First-principles data

When Sn4As3 (R-3m) is calculated with r2SCAN0, the formation enthalpy is 0.0 eV atom⁻¹. We ran r2SCAN+rVV10 on triclinic C11H12CuMoN2O9P2 (P-1, No. 2) and found that its formation enthalpy is -0.7 eV atom⁻¹. When orthorhombic CoNiB (Fmmm, No. 69) is calculated with r2SCAN, the formation enthalpy is -0.2 eV atom⁻¹. We ran PBEsol on orthorhombic KInSe (Cmcm, No. 63) and found that its formation enthalpy is -0.8 eV atom⁻¹. We ran r2SCAN on orthorhombic Y10NiSi5 (Fmm2, No. 42) and found that its formation enthalpy is -0.7 eV atom⁻¹. We ran HSE06 on cubic Pd6Ag2B (Fm-3m, No. 225) (remark: doubtful: it includes the strain energy of another functional's geometry) and found that its formation enthalpy is -0.3 eV atom⁻¹. We ran SOGGA on trigonal Sn6Ge5Si5 (P3m1, No. 156) and found that its formation enthalpy is 0.1 eV atom⁻¹. We ran MACE-MPA-0 (machine-learned potential) on hexagonal Hf3Nb3CoSb2 (P-62m, No. 189) and found that its formation enthalpy is -0.3 eV atom⁻¹. We ran vdW-DF on Co2Al5 (P63/mmc) (remark: doubtful: it includes the strain energy of another functional's geometry) and found that its formation enthalpy is -0.4 eV atom⁻¹. As measured, Co2Al5 (P63/mmc) has a formation enthalpy of -70 kcal/mol (298 K). We ran r2SCAN on trigonal CuZnO2 (P3m1, No. 156) and found that its formation enthalpy is -1.1 eV atom⁻¹. We ran r2SCAN+D3(BJ) on monoclinic LaY3TeSe3At4 (Cm, No. 8) and found that its formation enthalpy is -1.9 eV atom⁻¹. We ran r2SCAN+U on trigonal Rb3Ce(PO4)2 (P-3m1, No. 164) and found that its formation enthalpy is -2.9 eV atom⁻¹. When tetragonal CaPdGa2Pb (I4mm, No. 107) is calculated with PBEsol, the formation enthalpy is -0.5 eV atom⁻¹. When ZrNi4Zn2Ge (P4/mmm) is calculated with optB88-vdW, the formation enthalpy is -0.3 eV atom⁻¹. We ran r2SCAN on monoclinic CdMg2Zn2SeTe4 (Cm, No. 8) and found that its formation enthalpy is -0.8 eV atom⁻¹. When tetragonal Rh2NiGa (P4/mmm, No. 123) is calculated with r2SCAN, the formation enthalpy is -0.4 eV atom⁻¹. We ran r2SCAN+rVV10 on hexagonal K2Ba3Sb3 (P63/mcm, No. 193) and found that its formation enthalpy is -1.0 eV atom⁻¹. When D03 Ni3Sn is calculated with r2SCAN, the formation enthalpy is -0.1 eV atom⁻¹. As measured, Ni3Sn (MgCd3 type, P63/mmc) has a formation enthalpy of -24.6 kcal/mol (298 K). When trigonal RbLiRhF6 (P312, No. 149) is calculated with r2SCAN, the formation enthalpy is -2.4 eV atom⁻¹. When tetragonal Cu2SiO3 (I4/mmm, No. 139) is calculated with r2SCAN, the formation enthalpy is -1.6 eV atom⁻¹. When monoclinic Mg2Cd2Zn4Te3Se5 (Pm, No. 6) is calculated with r2SCAN, the formation enthalpy is -0.8 eV atom⁻¹. When YFeRuGe2 (I-4m2) is calculated with r2SCAN, the formation enthalpy is -0.6 eV atom⁻¹. When NiRhO4 (P2/m) is calculated with r2SCAN+U, the formation enthalpy is -0.9 eV atom⁻¹. When tetragonal Ag8Se (I4/mmm, No. 139) is calculated with r2SCAN, the formation enthalpy is 0.0 eV atom⁻¹. We ran SCAN+rVV10 on monoclinic NbO2F (niobium dioxyfluoride) (Cc, No. 9) and found that its formation enthalpy is -3.1 eV atom⁻¹. We ran PET-OMat-S (machine-learned potential) on tetragonal Li4IClBr2 (I-4, No. 82) and found that its formation enthalpy is -1.7 eV atom⁻¹. We ran r2SCAN on a random alloy of Nb1.5Ti0.5AlC (P63/mmc) and found that its formation enthalpy is -0.7 eV atom⁻¹. We ran PBEsol on trigonal Nb2W3Cr4 (P-3m1, No. 164) and found that its formation enthalpy is 0.0 eV atom⁻¹. When La8Ge5S (I-4) is calculated with r2SCAN, the formation enthalpy is -1.1 eV atom⁻¹. We ran r2SCAN on trigonal Cu2ScGaO4 (P-3m1, No. 164) and found that its formation enthalpy is -2.0 eV atom⁻¹. When orthorhombic Zr3GeN (Cmcm, No. 63) is calculated with r2SCAN, the formation enthalpy is -1.3 eV atom⁻¹. When tetragonal CoNi3 (I4/mmm, No. 139) is calculated with r2SCAN, the formation enthalpy is 0.0 eV atom⁻¹.